First-principles data

formula  space group  case  theory  remark  result
CsO5Sc3  C2/m, #12  -  r²SCAN+rVV10  -  bulk modulus 79 GPa
HNaS  P21/m, #11  -  HSE12  -  lowest optical phonon at the zone centre (negative if imaginary) 81.87 cm⁻¹
Al4GaP5  Imm2, #44  -  r²SCAN  -  Frohlich coupling (hole) 0.38; Frohlich coupling (electron) 0.26
Lu2O7Si2  Fd-3m, #227  -  HSE  -  lowest optical phonon at the zone centre (negative if imaginary) 42.46 cm⁻¹
Ag2Br6CaSn  R-3, #148  -  r²SCAN+rVV10  -  mean electron effective mass 0.79 electron masses
Ba3Ti2O7  Fmm2  at 5 GPa  GGA-PBEsol  -  longest distance from Ba to its first shell of neighbours 2.794 Å; change in volume -3.850 %
CuMn2Pd5  I4/mmm, #139  -  r²SCAN  -  largest atomic moment 4.14 μB; magnetisation 0.93 T; size of the spin polarisation at Fermi level 31 %; lead of parallel spins over the best other order 8 meV per magnetic atom
Mn2CdHgS3Se  Pm  -  r²SCAN  not the ground state  volume 24.6 Å³ per atom
CoGe2O6Sr  C2/c, #15  at 300 K  r²SCAN+U  -  lattice thermal conductivity 4.9 W/(m K); isotopically pure lattice thermal conductivity 5.0 W/(m K); lattice thermal conductivity in 100 nm grains 3.4 W/(m K); lattice thermal diffusivity 2.0 mm²/s; isochoric heat capacity 2.49 MJ/(m³ K); heat capacity weighted anharmonic linewidth percent of frequency 1.9
GaIrScZn  F-43m, #216  -  r²SCAN  -  mean Bader charge (Sc) 1.52 e; mean Bader charge (Ir) -1.62 e; mean Bader charge (Zn) 0.08 e; mean Bader charge (Ga) 0.02 e
Al2P2Sr  P63/mmc, #194  at 600 K  r²SCAN  -  frequency below which heat is carried (50%) 75 cm-1; frequency below which heat is carried (90%) 204 cm-1
beta-Ga2O3  C2/m, #12  defect pair of a substitutional In impurity at the Ga site and a substitutional C impurity at the O site  r²SCAN  the host may rearrange around C_O–In_Ga(+2)  transition level above valence band (+3/+2) 1.20 eV; transition level above valence band (+2/0) 1.44 eV
CuNi3  R-3m, #166  -  r²SCAN  -  permittivity at 633 nm (ε1) -13; permittivity at 633 nm (ε2) 22
F4Sn  I4/mmm, #139  -  r²SCAN+rVV10 shifted to the HSE06 gap  -  refractive index at 589 nm (across c) 1.51; refractive index at 589 nm (along c) 1.57
Y3GaC  Pm-3m  -  LDA  -  bulk modulus 88 GPa
Mn2O4Zn  I41/amd, #141  -  r²SCAN+U shifted to the HSE06 gap  -  onset of direct absorption at 1 per μm 3.02 eV; calculated onset above band gap 0.09 eV; onset of direct absorption at 10 per μm 3.54 eV; direct absorption at 589 nm 0.00 per μm; efficiency of an ideal solar cell 0.5 μm thick by direct absorption 4.1 %